Simulation summary

Calculations on La2IrPd3Ge4 (P-4m2) with r²SCAN yield a colour CIELAB (L*) of 75, a colour CIELAB (a*) of 3, a colour CIELAB (b*) of 5 and a colour CIELAB (C*) of 6.
With r2SCAN with HSE06 band edges, we obtain for substitutional aluminum on the silicon site (Al$_{Si}$) in LiSi$_2$N$_3$ (Cmc2$_1$) (growth conditions most conducive to defect formation) (remark: further charges may be stable) a formation energy with Fermi level at valence band top (charge 0) of 1.73 eV and a formation energy with Fermi level at valence band top (charge -1) of 3.03 eV.
With GW (G0W0@PBEsol), we obtain for the (110) surface of plattnerite (PbO$_2$) (film 7.1 angstroms in thickness) a calculated smallest direct gap of 1.124 eV.
Calculations on IrNiPd4 (Amm2) with PET-OMat-S (machine-learned potential) yield a formation energy of 0.11 eV/atom.
With r2SCAN+rVV10, we obtain for Y$_3$Zr$_3$RuBi$_2$ (P-62m) a bulk modulus of 80 GPa.
With PBEsol, we obtain for Mg$_3$HgTeSe$_3$ (Ima2) a formation energy of -0.86 eV/atom.
With r²SCAN, we obtain for ZrTiRh2 (Cmcm) an electrons per atom (filled shells, Zr 4d) of 2.9, a band centre from the Fermi level (filled shells, Zr 4d) of -2.65 eV, an electrons per atom (filled shells, Ti 3d) of 2.7, a band centre from the Fermi level (filled shells, Ti 3d) of -2.92 eV, an electrons per atom (filled shells, Rh 4d) of 8.3 and a band centre from the Fermi level (filled shells, Rh 4d) of -3.38 eV.
Calculations on SrMg$_3$Pt$_2$ (C2/m) with r²SCAN yield a plasma frequency of 3.33 eV, a rms Fermi velocity of 5.49 ×10⁵ m/s, a resistivity times mean free path of 26.0 ×10⁻¹⁶ Ω m², a lowest plasma frequency of 2.80 eV, a highest plasma frequency of 3.76 eV and a resistivity times mean free path along best axis of 21.0 ×10⁻¹⁶ Ω m².
With r²SCAN, we obtain for ZrFe$_4$Ga (F-43m) a plasma frequency of 3.31 eV, a rms Fermi velocity of 2.43 ×10⁵ m/s, a resistivity times mean free path of 13.0 ×10⁻¹⁶ Ω m² and a spin polarisation of current of 41 %.
With r²SCAN, we obtain for TmNiC$_2$ (Amm2) (remark: 4f moments left out) a magnetic moment of 0.00 μB/atom.
Calculations on TmCuB$_5$O$_{10}$ (Ibam) (T = 300 K) with r²SCAN yield a median free path (heat carriers) of 17 nm, a median speed (heat carriers) of 3.1 km/s and a median lifetime (heat carriers) of 5.8 ps.
Calculations on Pb$_3$HgS$_4$ (P4/mmm) with vdW-DF yield a lowest optical phonon at the zone centre (negative if imaginary) of -47.25 cm⁻¹.
With N12-SX, we obtain for NbIrPb (F-43m) a calculated band gap of 1.46 eV.
Calculations on InVO$_2$(SeO$_3$)$_2$ (Pm) with r²SCAN yield an electron mass (along b) of 1.2 m_e.
Calculations on SrCa$_3$Ni$_4$C$_4$ (I-42m) with PBEsol yield a formation energy of 0.04 eV/atom.
With r2SCAN+rVV10 shifted to the HSE06 gap, we obtain for Ag$_2$HgICl$_3$ (Cm) a calculated onset above band gap of 0.57 eV, an onset of direct absorption at 10 per μm of 3.30 eV, a direct absorption at 589 nm of 0.00 per μm and an efficiency of an ideal solar cell 0.5 μm thick by direct absorption of 8.8 %.
With r²SCAN, we obtain for LaPt$_2$GaGe (P4/nmm) a nearest neighbours (Pt–Ge) of 2.47 Å, a nearest neighbours (Pt–Ga) of 2.56 Å and a nearest neighbours (La–Pt) of 3.30 Å.
Calculations on Sr$_2$YbOsO$_6$ (P2$_1$/c) with r²SCAN yield an electron density of states mass of 8.4 m_e, an effective density of conduction states at 300 K of 6.1e+20 per cm³, a distance to the next conduction band of its spin of 0.62 eV, a hole mass of 3.7 m_e, a hole density of states mass of 4.9 m_e and an effective density of valence states at 300 K of 2.7e+20 per cm³.
With r²SCAN, we obtain for V2MoMnB4 (Pmm2) a states at the Fermi level per eV per atom of its element (V 3d) of 0.71, a states at the Fermi level per eV per atom of its element (Mo 4d) of 0.48, a states at the Fermi level per eV per atom of its element (Mn 3d) of 0.45 and a states at the Fermi level per eV per atom of its element (B 2p) of 0.051.
With r2SCAN shifted to the HSE06 gap, we obtain for NaPTeO5 (P-1) a refractive index at 589 nm (at 28° from c) of 1.75, a refractive index at 589 nm (at 13° from b) of 1.89 and a refractive index at 589 nm (at 48° from a) of 1.92.
Calculations on V2Pt9Au (P4/mmm) with r²SCAN yield a nearest neighbours (V–Pt) of 2.66 Å, a nearest neighbours (Pt–Pt) of 2.74 Å and a nearest neighbours (Pt–Au) of 2.76 Å.
With r2SCAN+U, we obtain for Mg$_2$CrV$_3$O$_8$ (R-3) (T = 600 K) a lattice thermal conductivity within one 100 nm grain (a) of 8.6 W/(m K), a lattice thermal conductivity within one 100 nm grain (b) of 8.6 W/(m K) and a lattice thermal conductivity within one 100 nm grain (c) of 9.1 W/(m K).
Calculations on FrNa$_2$LiCu$_2$P$_2$ (C2/m) (under an applied pressure of 4 GPa) with HSE06 yield a calculated band gap of 0.98 eV.
With r²SCAN, we obtain for the (100) surface of PrAsSe (P4/nmm) (ending in PrAsSe over PrAsSe) a tensile surface stress averaged over directions of 1.0 N/m.
With r2SCAN+rVV10 with independent particles and HSE06's gap, at long wavelengths, we obtain for LiMg6Ga2AlTe9 (P2/c) a long-wave birefringence by independent particles of 0.093 and a long-wave refractive index by independent particles of 2.51.
With r2SCAN+rVV10, we obtain for Li$_2$C$_2$O$_2$N$_8$·4H$_2$O (P-1) a volume of 8.8 Å³/atom.
With HSE06 + spin-orbit coupling, we obtain for free holes in NaCl-type SnS a Seebeck coefficient at 300 K (doping 1e+18 per cm³) of 72 μV/K, a Seebeck coefficient at 300 K (doping 1e+19 per cm³) of 217 μV/K, a Seebeck coefficient at 300 K (doping 1e+20 per cm³) of 64 μV/K and a Seebeck coefficient at 300 K (doping 1e+21 per cm³) of 28 μV/K.
Calculations on RhAsS (P2$_1$3) with r²SCAN yield a mean on site force constant (Rh) of 278 N/m, a mean on site force constant (As) of 238 N/m and a mean on site force constant (S) of 205 N/m.
Calculations on Mg$_2$BeS$_3$ (Cc) (shear strain of +3% between the [010] and [001] directions) with r2SCAN+D3(BJ) yield an energy relative to the unstrained cell of 2.028 meV/atom and a shear stress of 1.123 GPa.
With PET-OMat-S+D3(BJ) (machine-learned potential), we obtain for C$_{12}$H$_6$Se$_6$ (C2/c) (under an applied pressure of 6 GPa) (remark: without LO-TO splitting) a highest zone-center phonon of 3191 cm-1.
Calculations on ScHfAg (P2$_1$/m) with r2SCAN+SOC yield a density of states within about 0.4 eV of the Fermi level of 0.816 states/eV per atom.
Calculations on Ti$_2$ZrNi (P4/mmm) with PBEsol yield a density of states within about 0.2 eV of the Fermi level of 0.914 states/eV per atom, a mean Fermi velocity of 2.845 10⁵ m/s, a shear modulus (Hill average) of 56.24 GPa, a Young's modulus (Hill average) of 147.5 GPa, an elastic constant C11 of 216.8 GPa and an elastic constant C12 of 84.26 GPa.